compound; symmetry; case; method; Sommerfeld constant [mJ/(mol K²)]
Hf4Zr2FeAs2; Amm2; -3% axial strain along [010] at fixed cross-section; PBEsol+DMFT; 23.778
MAX-phase V2GaC; -; -2.4% (10-10) biaxial strain; PBEsol+DMFT; 6.424
Pt2PdNi3; P2/m; lattice fixed to that of Co2PdNi3; PBEsol+DMFT; 31.266
Hf2NiP; P21/m; (010) slab, thickness t = 5.3 Å; PBEsol+DMFT; 12.776
NbIr2; P6/mmm; -; PBEsol+DMFT; 8.382
Co5Al4Si; P4/mmm; -; PBEsol+DMFT; 23.91
B20 CrGe; -; at 3 GPa; PBEsol+DMFT; 12.214
MoMnIr2; P4/mmm; -; PBEsol+DMFT; 19.104
RuRhZnSn; F-43m; -; PBEsol+DMFT; 3.256
MgLaPd2Ge2; -; (10-10) film, about 8 Å thick (on the ordered crystal's own axes), with Ag for the outermost Pd; PBEsol+DMFT; 10.038
Co3Ir3Cu2Al6; Pm; -; PBEsol+DMFT; 38.22
ScNi5; F-43m; -; PBEsol+DMFT; 34.950
ScRuZn5; P4/mmm; -; PBEsol+DMFT; 9.114
Ti3W5; Im-3m; -; PBEsol+DMFT; 29.032
HfTaNb2Ge2; I4mm; -; PBEsol+DMFT; 5.862
TiV3W8; P-4m2; -; PBEsol+DMFT; 45.65